First-principles data

| compound | symmetry | system | observed | method | remark | result |
|---|---|---|---|---|---|---|
| chalcopyrite AgGaTe2 | - | tellurium vacancy (V_{Te}) | - | DD-RSH-CAM | - | (+2/0) defect level above the top of the valence band 0.35 eV; (+2/0) defect level below the bottom of the conduction band 1.24 eV; acceptor ionization energy (0/−1) 0.85 eV; (0/−1) defect level below the bottom of the conduction band 0.73 eV; (−1/−2) defect level above the top of the valence band 0.98 eV; (−1/−2) defect level below the bottom of the conduction band 0.61 eV |
| monoclinic Se2TeZn3 | Cc | tellurium antisite on the zinc site (Te_{Zn}), site 4a at 0.03 0.41 0.02 | - | r2SCAN+rVV10 with HSE06 band edges | - | (+2/+1) defect level above the top of the valence band 0.32 eV; (+2/+1) defect level below the bottom of the conduction band 1.95 eV; (+1/0) defect level above the top of the valence band 0.94 eV; donor ionization energy (+1/0) 1.33 eV; acceptor ionization energy (0/−1) 1.52 eV; (0/−1) defect level below the bottom of the conduction band 0.75 eV |
| rhombohedral Ba4Nb2O12Te | R3m | potassium on the barium site (K_{Ba}), site 3a at 0 0 0.15 | - | r2SCAN with HSE06 band edges | further charges may be stable | acceptor ionization energy (0/−1) 0.91 eV |
| 3C-CSi | F-43m | scandium on the silicon site (Sc_{Si}) | CSi (6H, P63mc): defect level above the valence band 0.24 eV (for Sc, acceptor, thermal ionisation); CSi (phase not stated): defect level above the valence band 0.5 eV (for Sc, acceptor, thermal activation energy at low concentration) | r2SCAN with HSE06 band edges | further charges may be stable | acceptor ionization energy (0/−1) 0.69 eV; (0/−1) defect level below the bottom of the conduction band 1.54 eV |
| orthorhombic As2Si | - | carbon on the arsenic site (C_{As}), site 4h at 0.05 0.89 0.5 | - | HSE06 | - | acceptor ionization energy (0/−1) 0.34 eV; (0/−1) defect level below the bottom of the conduction band 1.16 eV |
| monoclinic Bi2MgO4 | C2/m | bismuth vacancy (V_{Bi}) | - | r2SCAN with HSE06 band edges | - | acceptor ionization energy (0/−1) 0.93 eV; (0/−1) defect level below the bottom of the conduction band 2.30 eV; (−1/−2) defect level above the top of the valence band 1.08 eV; (−1/−2) defect level below the bottom of the conduction band 2.15 eV; (−2/−3) defect level above the top of the valence band 1.21 eV; (−2/−3) defect level below the bottom of the conduction band 2.02 eV |
| orthorhombic MgO4Se | Pnma | oxygen self-interstitial (O_{i}) | - | DD-RSH-CAM | - | (+2/+1) defect level above the top of the valence band 2.39 eV; (+2/+1) defect level below the bottom of the conduction band 6.05 eV; (+1/0) defect level above the top of the valence band 3.10 eV; donor ionization energy (+1/0) 5.34 eV; (0/−2) defect level above the top of the valence band 5.71 eV; (0/−2) defect level below the bottom of the conduction band 2.73 eV |
| cubic Al5Bi3O12 | Ia-3d | chromium on the aluminum site (Cr_{Al}), site 24d at 0.38 0 0.25 | - | HSE06 | - | acceptor ionization energy (0/−1) 2.73 eV; (0/−1) defect level below the bottom of the conduction band 1.63 eV; (−1/−3) defect level above the top of the valence band 3.74 eV; (−1/−3) defect level below the bottom of the conduction band 0.62 eV |